Simulation summary

formula; symmetry; functional; remark; result
Ca2BiTaO6; P21/c; MACE-MPA-0+D3(BJ) (machine-learned potential); -; unit cell volume (20 atoms) 279.9 Å³
InGaTe2; R-3m, No. 166; DFT (PBEsol); -; "conventional cell volume (hexagonal axes) 321.7 Å³; number of formula units Z 3"
Ca5TeSe4; Immm, No. 71; DFT (PBEsol); -; "volume of the unit cell 528.9 Å³; number of formula units Z 2; volume per atom 26.44 Å³"
In4AsSb3; Amm2, No. 38; PET-OMat-S+D3(BJ) (machine-learned potential); -; cell volume (16 atoms) 534.4 Å³
LiBi; R-3m; r2SCAN meta-GGA; -; "unit cell volume (hexagonal axes, Z = 3) 143.9 Å³; volume per atom 23.98 Å³"
TaPd; P4/mmm, No. 123; WC; -; "volume of the conventional unit cell (2 atoms) 31.61 Å³; volume per atom 15.80 Å³"
Cd3S2Se; P6_3mc, No. 186; PET-OMat-S (machine-learned potential); -; "unit cell volume (Z = 2) 328.5 Å³; volume per atom 27.38 Å³"
MgZnO2; P-6m2, No. 187; DFT (PBEsol); -; "cell volume V (4 atoms) 44.77 Å³; volume per atom 11.19 Å³"
SnGe; R-3m, No. 166; DFT-LDA; -; "unit cell volume (hexagonal axes, 12 atoms) 329.9 Å³; volume per atom 27.49 Å³"
Pb3ZrTi2O9; Cmm2; DFT (PBE); -; "conventional cell volume (Z = 2) 429.3 Å³; volume per atom 14.31 Å³"
2H-SiGe; -; r2SCAN meta-GGA; -; "cell volume V 85.80 Å³; number of formula units Z 2; volume per atom 21.45 Å³"
LaCuS2; R-3m, No. 166; vdW-DF3-opt2; -; unit-cell volume (hexagonal axes, Z = 3) 349.4 Å³
Sr2Rh5B4; Fmmm; r2SCAN meta-GGA; -; "unit cell volume 627.4 Å³; number of atoms in the cell 44; volume per atom 14.26 Å³"
Rb2HgZn2Br6; P-1, No. 2; r²SCAN+rVV10; -; unit cell volume (Z = 1) 375.6 Å³
HgCd3S2Se2; R3m, No. 160; PET-MAD-S 1.6 (machine-learned potential); -; "unit cell volume (hexagonal axes) 523.8 Å³; number of formula units Z 3"
LiNCO; R-3, No. 148; r2SCAN meta-GGA; -; volume of the unit cell (hexagonal axes, 72 atoms) 946.0 Å³
HoRuGe; Pnma, No. 62; DFT (PBE); -; "unit-cell volume (Z = 4) 224.2 Å³; volume per atom 18.68 Å³"
Hf2NiCu3Ga2; P3m1, No. 156; r²SCAN+rVV10; -; "cell volume V 116.1 Å³; number of atoms in the cell 8"
CuScSeS; P3m1, No. 156; r2SCAN meta-GGA; -; "unit cell volume 77.00 Å³; number of formula units Z 1"
CaUGe2O7; C2, No. 5; r²SCAN+U; -; "volume of the conventional unit cell 322.1 Å³; number of formula units Z 2; volume per atom 14.64 Å³"
tetragonal perovskite strontium stannate; -; HSE06 hybrid DFT; -; volume of the conventional unit cell (20 atoms) 264.5 Å³
NbRuRhIr; Pmmm, No. 47; r2SCAN meta-GGA; -; "unit cell volume 58.32 Å³; number of formula units Z 1"
AgAl7; C2/m; EAM (force field); -; "cell volume V (Z = 2) 266.4 Å³; volume per atom 16.65 Å³"
KB2BiO6; P-1; DFT (PBEsol); -; unit-cell volume (Z = 1) 135.4 Å³
AgNiO2 (silver nickelate); C2/c, No. 15; PET-OMat-S (machine-learned potential); -; conventional cell volume (Z = 4) 191.5 Å³
In2GaAs2Sb; P3m1, No. 156; PET-MAD-S 1.6 (machine-learned potential); -; "unit cell volume 171.8 Å³; number of formula units Z 1"
HgSbP; Cm, No. 8; r²SCAN+D3(BJ); -; conventional cell volume (6 atoms) 167.9 Å³
PdCu3; I4/mmm, No. 139; EAM (force field); -; "volume of the unit cell 101.4 Å³; number of formula units Z 2"
Ta3Cd; Cmmm, No. 65; r2SCAN meta-GGA; -; "volume of the unit cell (8 atoms) 148.4 Å³; volume per atom 18.55 Å³"
Cd4ZnHgSe6; P1, No. 1; HSE06 hybrid DFT; -; "cell volume (Z = 1) 336.1 Å³; volume per atom 28.01 Å³"
Fe6Co4NiPd; C2/m, No. 12; HSE12s; doubtful: the cell isn't fully relaxed; "conventional cell volume (Z = 2) 305.5 Å³; volume per atom 12.73 Å³"
LaI; P63/mmc; r2SCAN meta-GGA; -; "unit cell volume 133.8 Å³; number of formula units Z 2"